Q: What does optB88-vdW give for TiWCrC3 (P3m1)?
A: The cell volume V (6 atoms) is 59.19 Å³.

Q: What does r²SCAN+rVV10 give for MnFeS2 (manganese iron sulfide) (P-4m2)?
A: The unit cell volume (4 atoms) is 75.92 Å³ and the volume per atom is 18.98 Å³.

Task: estimate the HSE06 hybrid DFT result for the Au-Cu compound AuCu (I41/amd).
Answer: unit cell volume (8 atoms) 119.6 Å³

Q: What does vdW-DF-cx give for rock-salt niobium carbide (Fm-3m)?
A: The volume of the conventional unit cell (8 atoms) is 88.80 Å³.

Task: estimate the DFT (PBEsol) result for ZnCr2O4 (Fd-3m).
Answer: conventional cell volume 565.0 Å³, number of atoms in the cell 56 and volume per atom 10.09 Å³

Q: What does HSE06 hybrid DFT give for BeAl2SiN4 (I-42m)?
A: The unit cell volume is 149.6 Å³ and the number of atoms in the cell is 16.

Q: What does r2SCAN meta-GGA give for Ba4Zn2PNAs2 (Pm)?
A: The unit cell volume is 288.7 Å³, the number of atoms in the cell is 10 and the volume per atom is 28.87 Å³.

Task: estimate the HSE12s result for the Mg-Ti-Pt-Zn compound MgTiPtZn (F-43m).
Answer: cell volume (16 atoms) 248.4 Å³

Task: estimate the r2SCAN meta-GGA result for TlAgCdS2 (P2/c).
Answer: unit cell volume 261.6 Å³, number of atoms in the cell 10 and volume per atom 26.16 Å³

Task: estimate the r2SCAN meta-GGA result for the Sc-Cu-In compound Sc6CuIn3 (P21/m).
Answer: unit cell volume (20 atoms) 435.2 Å³ and volume per atom 21.76 Å³

Task: estimate the revPBE result for Cd2SeTe (P-6m2).
Answer: unit cell volume 108.5 Å³, number of formula units Z 1 and volume per atom 27.12 Å³

Task: estimate the r2SCAN meta-GGA result for Na2HgSiSSe3 (Cm).
Answer: cell volume V 401.8 Å³ and number of formula units Z 2

Q: What does DFT (PBEsol) give for Ag2SiTe3 (C2/c)?
A: The unit-cell volume is 745.2 Å³, the number of atoms in the cell is 24 and the volume per atom is 31.05 Å³.

Q: What does optB86b-vdW give for HfTa3Si2Ge2 (Pm)?
A: The conventional cell volume (8 atoms) is 131.3 Å³.

Task: estimate the r2SCAN meta-GGA result for Cs2HgPbCl6 (cesium mercury lead chloride) (Fm-3m).
Answer: conventional cell volume 1324 Å³ and number of atoms in the cell 40

Q: What does r²SCAN-L give for the Sc-Bi compound Sc3Bi2 (R-3m)?
A: The volume of the conventional unit cell (hexagonal axes, Z = 6) is 809.6 Å³ and the volume per atom is 26.99 Å³.

Q: What does SCAN+rVV10 give for La4Au2Zn3Ag3 (Fmm2)?
A: The volume of the unit cell is 1114 Å³, the number of formula units Z is 4 and the volume per atom is 23.21 Å³.

Task: estimate the r2SCAN meta-GGA result for RbKRe2O8 (rubidium potassium rhenium oxide) (C2/m).
Answer: unit cell volume (24 atoms) 446.4 Å³

Task: estimate the DFT (PBEsol) result for tin dioxide (P3221).
Answer: cell volume 148.1 Å³, number of formula units Z 3 and volume per atom 16.45 Å³

Q: What does DFT (PBEsol) give for Ga3P2As (P3m1)?
A: The unit cell volume (Z = 1) is 125.5 Å³.

Q: What does HSE06 hybrid DFT give for Zn4BeS5 (zinc beryllium sulfide) (I-4m2)?
A: The unit cell volume is 375.4 Å³, the number of atoms in the cell is 20 and the volume per atom is 18.77 Å³.

Q: What does r2SCAN meta-GGA give for Ag3PdGaO4 (P21/m)?
A: The unit cell volume (18 atoms) is 238.0 Å³.

Task: estimate the DFT (PBEsol) result for BaPbSn2O6 (Amm2).
Answer: unit-cell volume 277.4 Å³, number of formula units Z 2 and volume per atom 13.87 Å³

Task: estimate the rev-vdW-DF2 result for GeBi2Sb2S7 (P3m1).
Answer: volume of the unit cell (12 atoms) 291.3 Å³ and volume per atom 24.27 Å³

Task: estimate the SevenNet-l3i5 (machine-learned potential) result for NiCuAl5 (Cm).
Answer: volume of the conventional unit cell (14 atoms) 203.0 Å³ and volume per atom 14.50 Å³

Task: estimate the r2SCAN meta-GGA result for KLaNb4O12 (potassium lanthanum niobium oxide) (Pm).
Answer: unit cell volume (Z = 1) 248.2 Å³

Task: estimate the r2SCAN meta-GGA result for Cr7Ge (chromium germanide) (C2/m).
Answer: unit cell volume (16 atoms) 214.7 Å³ and volume per atom 13.42 Å³

Task: estimate the revPBE result for cubic PbZrO3 (Pm-3m).
Answer: unit cell volume (Z = 1) 74.13 Å³

Task: estimate the PET-OMat-S (machine-learned potential) result for Ni2GeSi (Pmn21).
Answer: volume of the conventional unit cell (8 atoms) 102.9 Å³

Task: estimate the DFT (PBE) result for Mn3ZnSSe3 (Pm).
Answer: cell volume 195.5 Å³, number of atoms in the cell 8 and volume per atom 24.44 Å³

Task: estimate the HISS result for Ca2IrGaN (calcium iridium gallium nitride) (P4/mmm).
Answer: cell volume V 94.92 Å³, number of formula units Z 1 and volume per atom 18.98 Å³

Q: What does DFT (PBEsol) give for PdNiGe2 (palladium nickel germanide) (P21/m)?
A: The volume of the unit cell (Z = 2) is 116.1 Å³.